Simulation summary

Task: estimate the DFT-HSE06 result for orthorhombic FeCrO2F2 [Pmm2, orthorhombic].
Answer: theoretical band-gap energy 3.29 eV